DFT results

CeKO$_{5}$V [#15]; r2SCAN; ⟨q$_{Bader}$⟩(K): 0.87 e; ⟨q$_{Bader}$⟩(Ce): 2.43 e; ⟨q$_{Bader}$⟩(V): 2.27 e; ⟨q$_{Bader}$⟩(O): -1.11 e
As$_{4}$Ni$_{4}$Ti$_{3}$ [#6]; r2SCAN; ⟨q$_{Bader}$⟩(Ti): 1.44 e; ⟨q$_{Bader}$⟩(Ni): -0.18 e; ⟨q$_{Bader}$⟩(As): -0.90 e
MgNbNi$_{4}$ [#216]; r2SCAN; ⟨q$_{Bader}$⟩(Mg): 1.58 e; ⟨q$_{Bader}$⟩(Nb): 1.00 e; ⟨q$_{Bader}$⟩(Ni): -0.65 e
Nb3Te4 [P63/m]; r2SCAN+rVV10; ⟨q$_{Bader}$⟩(Nb): 0.98 e; ⟨q$_{Bader}$⟩(Te): -0.74 e
Au$_{2}$CaIn [#225]; r2SCAN; ⟨q$_{Bader}$⟩(Ca): 1.41 e; ⟨q$_{Bader}$⟩(Au): -0.94 e; ⟨q$_{Bader}$⟩(In): 0.48 e
La$_{4}$Se$_{5}$Y [#87]; r2SCAN+rVV10; ⟨q$_{Bader}$⟩(La): 1.51 e; ⟨q$_{Bader}$⟩(Y): 1.76 e; ⟨q$_{Bader}$⟩(Se): -1.56 e
Fr$_{3}$O$_{3}$Sc [#12]; r2SCAN+rVV10; ⟨q$_{Bader}$⟩(Fr): 0.80 e; ⟨q$_{Bader}$⟩(Sc): 1.93 e; ⟨q$_{Bader}$⟩(O): -1.44 e
CrCuHfSe$_{4}$ [#74]; r2SCAN; ⟨q$_{Bader}$⟩(Cu): 0.48 e; ⟨q$_{Bader}$⟩(Cr): 1.27 e; ⟨q$_{Bader}$⟩(Hf): 2.10 e; ⟨q$_{Bader}$⟩(Se): -0.96 e
C$_{2}$GaNb$_{4}$ [#166]; r2SCAN; ⟨q$_{Bader}$⟩(Nb): 1.12 e; ⟨q$_{Bader}$⟩(Ga): -0.73 e; ⟨q$_{Bader}$⟩(C): -1.87 e
GePd$_{8}$Pt$_{2}$ [#12]; r2SCAN; ⟨q$_{Bader}$⟩(Pd): -0.02 e; ⟨q$_{Bader}$⟩(Pt): -0.19 e; ⟨q$_{Bader}$⟩(Ge): 0.53 e
BaCoSn$_{3}$ [#107]; r2SCAN; ⟨q$_{Bader}$⟩(Ba): 1.19 e; ⟨q$_{Bader}$⟩(Co): -0.47 e; ⟨q$_{Bader}$⟩(Sn): -0.24 e
Al4SbAs3 [P-43m]; r2SCAN+rVV10; ⟨q$_{Bader}$⟩(Al): 2.02 e; ⟨q$_{Bader}$⟩(Sb): -1.92 e; ⟨q$_{Bader}$⟩(As): -2.05 e
Li4Fe3Nb2V3O16 [P1]; r2SCAN+U; ⟨q$_{Bader}$⟩(Li): 0.90 e; ⟨q$_{Bader}$⟩(Fe): 1.88 e; ⟨q$_{Bader}$⟩(Nb): 2.87 e; ⟨q$_{Bader}$⟩(V): 1.96 e; ⟨q$_{Bader}$⟩(O): -1.30 e
C$_{2}$H$_{8}$CdN$_{4}$O$_{8}$Re$_{2}$S$_{2}$ [#2]; r2SCAN+rVV10; ⟨q$_{Bader}$⟩(S): -0.24 e
Fe$_{2}$GeP [#14]; r2SCAN; ⟨q$_{Bader}$⟩(Fe): 0.28 e; ⟨q$_{Bader}$⟩(Ge): -0.04 e; ⟨q$_{Bader}$⟩(P): -0.52 e
Al$_{4}$Ca$_{3}$Ni$_{4}$ [#217]; r2SCAN; ⟨q$_{Bader}$⟩(Ca): 1.33 e; ⟨q$_{Bader}$⟩(Ni): -1.92 e; ⟨q$_{Bader}$⟩(Al): 0.93 e